Simulation summary

crystal; symmetry; system; theory; result
cubic Ru2NbTi; Fm-3m; -; r²SCAN; "interband ε_2 at 0.5 eV 73; interband ε_2 at 0.75 eV 37; interband ε_2 at 1 eV 25; interband ε_2 at 1.25 eV 22; interband ε_2 at 1.5 eV 20; interband ε_2 at 2 eV 26"
monoclinic AuTl2F8; C2/m; -; r²SCAN; "per-atom electron population of the occupied F(2p) states 5.6; occupied F 2p band center relative to the valence band maximum -3.85 eV"
CaCu4Au; F-43m; -; r²SCAN; "E_p,mid/E_p,max of the three principal plasma energies 1; flat-surface absorptance averaged over the solar spectrum 33 %; visible light transmittance of a film 10 nm thick 32 %; negative of the ratio of the real to the imaginary part of the permittivity at 633 nm 0.46; power reflection coefficient at 633 nm 60 %; 633 nm reflectivity contrast between light polarizations 0 points"
hexagonal AlZnLa3S7; P63; Al-on-Zn antisite defect (Al_Zn); r2SCAN with HSE06 band edges; "number of unpaired electrons per defect of charge +1 0.00; number of unpaired electrons per defect of charge 0 1; number of unpaired electrons per defect of charge -1 0.00"